DFT results

We ran r²SCAN+rVV10 on Hg11Ga4As4Br16 (C2/m) and found that its hole effective mass along the b axis is 2.7 mₑ and its hole eff. mass (a direction) is 8.6 mₑ.
When tetragonal GeS4Th (I41/amd) is calculated with r²SCAN + spin-orbit coupling, the SOC-corrected r2SCAN band gap is 1.28 eV.
We ran r²SCAN+rVV10 on Cs5At2Cl3 (C2/m) and found that its hull distance is 61 meV per atom, its mass density is 4.01 g cm⁻³ and its formation enthalpy with spin-orbit coupling is -1.945 eV per atom.
We ran r²SCAN+U on RbCr4O8 (I4/m) and found that its mass density is 4.90 g cm⁻³, its decomposition energy (negative if stable) is 19 meV per atom and its density of states at the Fermi energy is 0.20 per eV per atom.
We ran DFT (r2SCAN) on trigonal MgNpO6Ru (P-31c) and found that its magnetic moment is 0.56 μB per atom.
We ran r²SCAN with HSE06 band edges on Cl incorporated on the O sublattice (Cl_O) in stibiocolumbite (NbO4Sb) (Wyck. 4a, frac. coords. 0.08 0.7 0.44) (remark: further charges may be stable) and found that its number of unpaired spins in charge state +1 is 0.00 and its number of unpaired spins in charge state 0 is 1.
When rhombohedral AcGaO3 (R-3c) is calculated with hybrid DFT (HSE06), the calculated bandgap energy is 4.86 eV.
When tetragonal Cu2GeP2 (I-42d) is calculated with rSCAN (remark: doubtful: it includes the strain energy of another functional's geometry), the ΔH_f is -0.02 eV per atom.
When orthorhombic MnPd2Si (Cmcm) is calculated with MACE-MPA-0 (machine-learned potential) (remark: doubtful: it relaxed to a cell whose proportions differ from the given one's by over 8%), the modulus of rigidity (Hill average) is 43.43 GPa, the Hill Young's modulus E_H is 116.7 GPa, the highest Γ-point phonon frequency of the simulation cell is 371.6 cm-1, the Hill-averaged Poisson ratio is 0.344, the longitudinal sound velocity v_l (polycrystalline) is 4.672 km s⁻¹ and the transverse acoustic velocity v_T in polycrystalline form is 2.278 km s⁻¹.
When orthorhombic AsBaCdPSr (Cmc21) is calculated with r²SCAN+rVV10 shifted to the HSE06 gap, the calculated excess of the optical onset over the energy gap is 0.17 eV, the direct optical absorption onset E_onset at 10 μm⁻¹ is 2.43 eV, the α_direct at λ = 589 nm is 5.1 per μm and the limiting efficiency of a 0.5-micrometre-thick solar cell based on the direct absorption spectrum is 27.1 %.
When serrabrancaite (MnPO4·H2O) (temp. 300 K) is calculated with r²SCAN+U, the frequency at 50% cumulative lattice thermal conductivity for 100 nm grains is 101 cm-1 and the frequency at 90% cumulative lattice thermal conductivity for 100 nm grains is 243 cm-1.
When electrons in the conduction band of monoclinic As2BaO7Zn (P21/c) is calculated with HSE06 + spin-orbit coupling, the Seebeck coefficient α for a doping density of 1e+18/cm³ at room temperature is -388 μV/K, the Seebeck coefficient α for a doping density of 1e+19/cm³ at room temperature is -198 μV/K and the Seebeck coefficient α for a doping density of 1e+20/cm³ at room temperature is -62 μV/K.